Computed values

compound & symmetry & theory & remark & magnetic moment [μB per formula unit] \\
\hline
GaVO$_3$ & #62 & r2SCAN+U & - & 2.0 \\
V$_2$PtSi$_2$ & #127 & r²SCAN & - & 0.00 \\
CeIn$_3$ & #221 & PBE+D3 & in its own antiferromagnetic order & 0.00 \\
Hf$_5$Hg$_3$C$_4$ & #164 & r2SCAN+rVV10 & - & 0.00 \\
Nd$_3$O$_4$F & #166 & r²SCAN & 4f moments left out & 0.00 \\
KTh$_2$Si$_6$ & #191 & PBE & - & 0.00 \\
Zn$_3$BeSe$_4$ & #215 & r²SCAN & - & 0.00 \\
KCr2H5 & Imm2 & r²SCAN & - & 0.51 \\
Mn$_2$Fe$_2$Zn & #129 & r²SCAN & - & 0.00 \\
HfTi$_4$P$_5$ & #166 & r²SCAN & - & 0.00 \\
LiTl$_2$CuSiTe$_4$ & #46 & r2SCAN+rVV10 & - & 0.00 \\
BaPt$_2$Ge$_2$ & #129 & r2SCAN+rVV10 & - & 0.00 \\
CuCrO(AsO4) & C2/c & r²SCAN & - & 2.0 \\
CdMnTe$_2$ & #122 & PBEsol & not the ground state & 4.99 \\
Mn$_2$Fe$_5$GaN$_8$ & #119 & r²SCAN & the magnetic order is undecided & 3.00 \\
Zr$_4$VGaSb$_2$ & #140 & PBE & - & 0.00 \\
AlCo$_2$Ni & #123 & r²SCAN & other calculations of this phase find no net moment & 3.13 \\
CoNi$_3$ & #123 & r²SCAN & - & 3.97 \\
Sc2RuFeO6 & C2/m & PBEsol & another spin order may be lower & 3.44 \\
Ni2CoPd & P4/mmm & PBE & doubtful & 3.37 \\
LiCl$_3$ & #62 & r²SCAN & - & 0.00 \\
TiCrSe$_2$ & #162 & LDA & doubtful; another spin order may be lower & 2.17 \\
Ba2In3GaP4 & P3m1 & r2SCAN+rVV10 & - & 0.00 \\
beta-CsCl & - & PBE & - & 0.00 \\
CuAlS$_2$ & #115 & r²SCAN & - & 0.00 \\
W$_3$Te$_2$Se$_4$ & #63 & r²SCAN & - & 0.00 \\
Ca$_5$As$_2$Te & #140 & PBE & - & 0.00 \\
CoS & #129 & r2SCAN+D3(BJ) & other calculations of this phase find no net moment & 0.54 \\
CrGeF$_4$ & #15 & r²SCAN & not the ground state & 4.00 \\
Dy$_2$Ir$_2$Zn & #71 & r²SCAN & 4f moments left out & 0.00 \\
NaSr$_2$(SO$_4$)$_2$(OH) & #152 & r²SCAN & - & 0.00 \\
Pd2Ni & I4/mmm & HSEsol & - & 1.78 \\